cubic Bi$_2$Ru$_2$O$_7$ (111)/orthorhombic Ag$_3$PS$_4$ (010) junction by r2SCAN+rVV10 => shortest distance across the interface 2.24 Å, interfacial dipole -0.91 eV
Sc$_2$V$_3$O$_8$(010) slab (P$\bar{1}$), O-terminated, with O and ScV beneath, from the bulk band edges by hybrid DFT (HSE06) => E$_{vac}$ − E$_{VBM}$ 4.92 eV
AgNbF$_6$ (R$\bar{3}$) by DFT (r2SCAN) => G 5.3 GPa, Young's modulus E 13.8 GPa, Poisson ratio (ν) 0.30, ρ 4.07 g/cm³, bulk modulus 10.9 GPa, A^U 9.9
Ga7AlN8 (R3m) by DFT (r2SCAN) => lowest optical-branch frequency at the BZ center (negative for an imaginary mode) 61.53 cm^-1, orientation-averaged phonon thermal conductivity at 300 K 129.8 W/m·K, phonon thermal conductivity κ$_{ph}$ in the plane normal to c at 300 K 147.7 W/m·K, lattice thermal conductivity κ$_L$ along c at 300 K 93.94 W/m·K, orientation-averaged phonon thermal conductivity at 300 K for isotopically pure material 154.7 W/m·K
Mg$_2$AuAs (Amm2) by DFT (r2SCAN) => formation energy per atom -0.53 eV atom⁻¹
Ba$_4$In$_6$O$_{13}$ (Iba2) by hybrid DFT (HSE06) => theoretical direct gap E$_g$^dir 1.76 eV, ρ 6.64 g/cm³, energy above the lowest-energy combination of other phases 36 meV/atom
AlGa$_4$NPAs$_3$ (Cm) by DFT-PBEsol => formation energy per atom -0.29 eV atom⁻¹
CsPt$_2$Se$_3$ (R$\bar{3}$m) by HSE06 + SOC => Seebeck tensor component S$_{aa}$ at 900 K without doping -629 μV K⁻¹, intrinsic c-axis thermopower at 900 K -731 μV K⁻¹